Au2Sr4N (I4/mmm) / PET-OMat-S (machine-learned potential) / conventional cell volume (Z = 2) 422.7 Å³
AsBNP (P3m1) / DFT-PBEsol / conventional cell volume (4 atoms) 54.94 Å³
W2Al (I4/mmm) / OFR2 / conventional cell volume (Z = 2) 92.47 Å³ / volume per atom 15.41 Å³
ScS (P6_3/mmc) / r2SCAN+rVV10 / conventional cell volume 140.7 Å³ / number of formula units Z 4 / volume per atom 17.59 Å³
ordered MgP0.5As1.5 (Cmc2_1) / DFT-PBEsol / conventional cell volume 580.5 Å³ / number of atoms in the cell 24 / volume per atom 24.19 Å³
MgSc2O4 (Fd-3m) / PET-MAD-S 1.6 (machine-learned potential) / conventional cell volume (Z = 8) 668.8 Å³ / volume per atom 11.94 Å³
AlB2-type ScB2 (P6/mmm) / DFT-r2SCAN / conventional cell volume (3 atoms) 30.15 Å³
LaSrAsS (R3m) / r2SCAN+rVV10 / conventional cell volume (hexagonal axes) 344.0 Å³ / number of atoms in the cell 12
Ag6TaNbS8 (P-4m2) / BLYP / conventional cell volume 510.6 Å³ / number of formula units Z 1 / volume per atom 31.91 Å³
BaCu2O2 (I41/amd) / SevenNet-0 (machine-learned potential) / conventional cell volume (Z = 4) 339.8 Å³
face-centered cubic Au / DFT-r2SCAN / conventional cell volume 71.17 Å³ / number of atoms in the cell 4
Ni7Au (Fm-3m) / DFT-HSE06 (remark: doubtful) / conventional cell volume 393.2 Å³ / number of formula units Z 4 / volume per atom 12.29 Å³
Ag3NO3Se (R3c) / DFT-r2SCAN / conventional cell volume (hexagonal axes, Z = 6) 716.4 Å³ / volume per atom 14.93 Å³
CaRu2SiP (I4mm) / DFT-r2SCAN / conventional cell volume (10 atoms) 163.3 Å³
Hf2SnSrO6 (Pmm2) / DFT-PBEsol / conventional cell volume (Z = 1) 138.5 Å³
cubic K2SiF6 / DFT-PBEsol / conventional cell volume 525.8 Å³ / number of atoms in the cell 36
HgCd2MgS4 (I-42m) / DFT-r2SCAN / conventional cell volume (16 atoms) 397.4 Å³
Zn3CdSe2STe (Pmm2) / DFT-r2SCAN / conventional cell volume (8 atoms) 197.9 Å³
HfGa (Cmcm) / DFT-r2SCAN / conventional cell volume 147.7 Å³ / number of atoms in the cell 8
Al5GaInSb7 (R3m) / DFT-r2SCAN / conventional cell volume (hexagonal axes, Z = 3) 1266 Å³
Pd6PTe2 (I4mm) / DFT-PBEsol / conventional cell volume 318.2 Å³ / number of atoms in the cell 18
Ir2CaSiGe (I4mm) / DFT-r2SCAN / conventional cell volume (10 atoms) 173.2 Å³
RuZrBa2O6 (Fm-3m) / DFT-PBEsol / conventional cell volume (Z = 4) 538.8 Å³
CsNiAs (Pnma) / DFT-r2SCAN / conventional cell volume 365.6 Å³ / number of atoms in the cell 12
SiO2 (I4_1/amd) / DFT-PBEsol / conventional cell volume 103.8 Å³ / number of atoms in the cell 12
CdMgLi2As2 (P-4m2) / DFT-r2SCAN / conventional cell volume 120.2 Å³ / number of atoms in the cell 6 / volume per atom 20.04 Å³
ordered MoAs0.25P0.75 (Pm) / MACE-MPA-0 (machine-learned potential) / conventional cell volume 119.1 Å³ / number of atoms in the cell 8
SnCoLa5 (P4/mmm) / revTPSS / conventional cell volume (Z = 1) 199.5 Å³ / volume per atom 28.50 Å³
Sn9In9Au17Ni (P31m) / DFT-r2SCAN / conventional cell volume 798.1 Å³ / number of atoms in the cell 36
ThSr6O8 (Fm-3m) / DFT-r2SCAN / conventional cell volume (60 atoms) 1110 Å³
AuNi2Se4 (P-1) / DFT-r2SCAN / conventional cell volume (Z = 1) 152.8 Å³
SnAu6W (P4/mmm) / PET-OMat-S (machine-learned potential) / conventional cell volume 148.3 Å³ / number of formula units Z 1